DFT results

Ti3SiO (space group #63) / r²SCAN+rVV10 / elongation of the equilibrium shape: 1.25 / flatness of the equilibrium shape: 1.04 / share of the equilibrium shape on its main form of face: 48 % / mean surface energy of the equilibrium shape: 2.15 J/m² / formation energy of a 5 nm particle: -1.407 eV per atom / sphericity of the equilibrium shape: 0.91
HgBeTe2 (space group I-42d) / r²SCAN+rVV10 / elongation of the equilibrium shape: 1 / flatness of the equilibrium shape: 1.02 / share of the equilibrium shape on its main form of face: 65 % / mean surface energy of the equilibrium shape: 0.388 J/m² / formation energy of a 5 nm particle: -0.209 eV per atom / sphericity of the equilibrium shape: 0.90
TaPt8 (space group I4/mmm) / DFT-r2SCAN / elongation of the equilibrium shape: 1.15 / flatness of the equilibrium shape: 1 / share of the equilibrium shape on its main form of face: 47.9 % / mean surface energy of the equilibrium shape: 1.96 J/m² / formation energy of a 5 nm particle: -0.204 eV per atom / sphericity of the equilibrium shape: 0.94